Computed values

r2SCAN+U predicts that FrMnMo2O8 in C2/m has an electron density-of-states effective mass of 11 m0, a conduction band effective density of states N_c at 300 K of 9.6e+20 cm⁻³, a CB1–CB2 separation within the CBM spin channel of 1.42 eV, an effective hole mass of 17 m0, an effective hole mass for density of states calculations of 8.5 m0 and an effective density of states for holes at T = 300 K of 6.2e+20 cm⁻³. r2SCAN+rVV10 gives HfCu2BaSe4 in I222, #23 an electron density-of-states effective mass of 0.91 m0, a conduction band effective density of states N_c at 300 K of 2.2e+19 cm⁻³, an energy difference between the first and second conduction bands of 0.34 eV, an effective hole mass of 0.58 m0, an effective hole mass for density of states calculations of 0.66 m0 and an effective density of states for holes at T = 300 K of 1.3e+19 cm⁻³. r2SCAN gives BaLi2GeSe2S2 in C2, #5 an electron density-of-states effective mass of 0.44 m0, a conduction band effective density of states N_c at 300 K of 7.3e+18 cm⁻³, an energy difference between the first and second conduction bands of 2.15 eV, an effective hole mass of 0.97 m0, an effective hole mass for density of states calculations of 1.0 m0 and an effective density of states for holes at T = 300 K of 2.5e+19 cm⁻³. r2SCAN+U predicts that CeAg2NaBr6 in R3, #146 has an electron density-of-states effective mass of 31 m0, a conduction band effective density of states N_c at 300 K of 4.4e+21 cm⁻³, a CB1–CB2 separation within the CBM spin channel of 0.00 eV, a ΔE from CBM to opposite-spin CBM of 0.56 eV, an effective hole mass for density of states calculations of 25 m0 and an effective density of states for holes at T = 300 K of 3.2e+21 cm⁻³. r2SCAN+rVV10 gives InK2RbI4 in P2/m, #10 an electron density-of-states effective mass of 0.75 m0, a conduction band effective density of states N_c at 300 K of 1.6e+19 cm⁻³, an energy difference between the first and second conduction bands of 0.60 eV, an effective hole mass of 2.9 m0, an effective hole mass for density of states calculations of 6.4 m0 and an effective density of states for holes at T = 300 K of 4e+20 cm⁻³. r2SCAN+rVV10 gives PbSrCl4 in I4_1/amd, #141 an electron density-of-states effective mass of 3.9 m0, a conduction band effective density of states N_c at 300 K of 1.9e+20 cm⁻³, an energy difference between the first and second conduction bands of 0.59 eV, an effective hole mass of 1.8 m0, an effective hole mass for density of states calculations of 4.3 m0 and an effective density of states for holes at T = 300 K of 2.3e+20 cm⁻³. r2SCAN+rVV10 predicts that FrRbAs3 in Fmmm has an electron density-of-states effective mass of 0.96 m0, a conduction band effective density of states N_c at 300 K of 2.4e+19 cm⁻³, an energy difference between the first and second conduction bands of 0.17 eV, an effective hole mass of 0.62 m0, an effective hole mass for density of states calculations of 0.64 m0 and an effective density of states for holes at T = 300 K of 1.3e+19 cm⁻³. r2SCAN+rVV10 predicts that K4SiS4 in P42/nmc has an electron density-of-states effective mass of 0.41 m0, a conduction band effective density of states N_c at 300 K of 6.5e+18 cm⁻³, an energy difference between the first and second conduction bands of 0.12 eV, an effective hole mass of 6.8 m0, an effective hole mass for density of states calculations of 6.8 m0 and an effective density of states for holes at T = 300 K of 4.5e+20 cm⁻³. r2SCAN predicts that WNbRbO6 in Imma, #74 has an electron density-of-states effective mass of 1.0 m0, a conduction band effective density of states N_c at 300 K of 2.6e+19 cm⁻³, an energy difference between the first and second conduction bands of 0.04 eV, an effective hole mass of 2.2 m0, an effective hole mass for density of states calculations of 5.5 m0 and an effective density of states for holes at T = 300 K of 3.2e+20 cm⁻³. r2SCAN+rVV10 predicts that ZnN2H6Se4 in P2_1, #4 has an electron density-of-states effective mass of 1.7 m0, a conduction band effective density of states N_c at 300 K of 5.7e+19 cm⁻³, an energy difference between the first and second conduction bands of 0.17 eV, an effective hole mass of 1.7 m0, an effective hole mass for density of states calculations of 2.7 m0 and an effective density of states for holes at T = 300 K of 1.1e+20 cm⁻³. r2SCAN gives Ti2PuO6 in C2/m, #12 an electron density-of-states effective mass of 9.7 m0, a conduction band effective density of states N_c at 300 K of 7.6e+20 cm⁻³, a CB1–CB2 separation within the CBM spin channel of 0.05 eV, a ΔE from CBM to opposite-spin CBM of 0.84 eV, an effective hole mass of 1.9 m0 and an effective hole mass for density of states calculations of 2.2 m0. r2SCAN gives CdTi(PO4)2 in C2/m an electron density-of-states effective mass of 6.4 m0, a conduction band effective density of states N_c at 300 K of 4e+20 cm⁻³, an energy difference between the first and second conduction bands of 0.21 eV, an effective hole mass of 2.4 m0, an effective hole mass for density of states calculations of 2.8 m0 and an effective density of states for holes at T = 300 K of 1.2e+20 cm⁻³. r2SCAN+rVV10 predicts that ordered Cs0.2K0.8Br in Immm, #71 has an electron density-of-states effective mass of 0.39 m0, a conduction band effective density of states N_c at 300 K of 6e+18 cm⁻³, an energy difference between the first and second conduction bands of 0.92 eV, an effective hole mass of 2.2 m0, an effective hole mass for density of states calculations of 8.1 m0 and an effective density of states for holes at T = 300 K of 5.8e+20 cm⁻³. r2SCAN+rVV10 predicts that AuSbCl6 in P-1, #2 has an electron density-of-states effective mass of 2.5 m0, a conduction band effective density of states N_c at 300 K of 1e+20 cm⁻³, an energy difference between the first and second conduction bands of 2.79 eV, an effective hole mass of 1.7 m0, an effective hole mass for density of states calculations of 2.5 m0 and an effective density of states for holes at T = 300 K of 9.9e+19 cm⁻³. r2SCAN+rVV10 gives HgLaCsS3 in Cmcm, #63 an electron density-of-states effective mass of 0.38 m0, a conduction band effective density of states N_c at 300 K of 5.9e+18 cm⁻³, an energy difference between the first and second conduction bands of 0.66 eV, an effective hole mass of 2.3 m0, an effective hole mass for density of states calculations of 3.4 m0 and an effective density of states for holes at T = 300 K of 1.5e+20 cm⁻³. r2SCAN+rVV10 predicts that Nb6Ba11S28 in P1, #1 has an electron density-of-states effective mass of 0.87 m0, a conduction band effective density of states N_c at 300 K of 2e+19 cm⁻³, an energy difference between the first and second conduction bands of 0.27 eV, an effective hole mass of 3.1 m0, an effective hole mass for density of states calculations of 2.6 m0 and an effective density of states for holes at T = 300 K of 1.1e+20 cm⁻³. r2SCAN gives SnHfSr2O6 in Fm-3m, #225 an electron density-of-states effective mass of 0.36 m0, a conduction band effective density of states N_c at 300 K of 5.5e+18 cm⁻³, an energy difference between the first and second conduction bands of 0.80 eV, an effective hole mass of 2.0 m0, an effective hole mass for density of states calculations of 5.7 m0 and an effective density of states for holes at T = 300 K of 3.4e+20 cm⁻³. r2SCAN+rVV10 predicts that NpSr2Tl3S6 in C2/m, #12 has an electron density-of-states effective mass of 9.9 m0, a conduction band effective density of states N_c at 300 K of 7.8e+20 cm⁻³, a CB1–CB2 separation within the CBM spin channel of 0.08 eV, an effective hole mass of 1.0 m0, an effective hole mass for density of states calculations of 1.1 m0 and an effective density of states for holes at T = 300 K of 2.7e+19 cm⁻³. r2SCAN predicts that PtCdMgO4 in Imma, #74 has an electron density-of-states effective mass of 0.48 m0, a conduction band effective density of states N_c at 300 K of 8.3e+18 cm⁻³, an energy difference between the first and second conduction bands of 0.78 eV, an effective hole mass of 2.1 m0, an effective hole mass for density of states calculations of 2.0 m0 and an effective density of states for holes at T = 300 K of 7.4e+19 cm⁻³. r2SCAN+U gives VTiO4 in I4_1md, #109 an electron density-of-states effective mass of 6.7 m0, a conduction band effective density of states N_c at 300 K of 4.4e+20 cm⁻³, a CB1–CB2 separation within the CBM spin channel of 0.00 eV, a ΔE from CBM to opposite-spin CBM of 0.70 eV, an effective hole mass of 2.0 m0 and an effective hole mass for density of states calculations of 5.6 m0. r2SCAN predicts that Ga2TlF9 in P321, #150 has an electron density-of-states effective mass of 0.65 m0, a conduction band effective density of states N_c at 300 K of 1.3e+19 cm⁻³, an energy difference between the first and second conduction bands of 4.20 eV, an effective hole mass of 12 m0, an effective hole mass for density of states calculations of 21 m0 and an effective density of states for holes at T = 300 K of 2.4e+21 cm⁻³. r2SCAN predicts that PbCa4S5 in C2/m, #12 has an electron density-of-states effective mass of 0.78 m0, a conduction band effective density of states N_c at 300 K of 1.7e+19 cm⁻³, an energy difference between the first and second conduction bands of 0.59 eV, an effective hole mass of 1.9 m0, an effective hole mass for density of states calculations of 1.8 m0 and an effective density of states for holes at T = 300 K of 5.8e+19 cm⁻³. r2SCAN predicts that Na3B5O8S in P2_1/c, #14 has an electron density-of-states effective mass of 0.56 m0, a conduction band effective density of states N_c at 300 K of 1.1e+19 cm⁻³, an energy difference between the first and second conduction bands of 0.80 eV, an effective hole mass of 5.8 m0, an effective hole mass for density of states calculations of 10 m0 and an effective density of states for holes at T = 300 K of 8.4e+20 cm⁻³. r2SCAN gives Sr2CuP2O8 in C2/m, #12 an electron density-of-states effective mass of 11 m0, a conduction band effective density of states N_c at 300 K of 8.7e+20 cm⁻³, a CB1–CB2 separation within the CBM spin channel of 2.83 eV, an effective hole mass of 9.5 m0, an effective hole mass for density of states calculations of 9.6 m0 and an effective density of states for holes at T = 300 K of 7.5e+20 cm⁻³.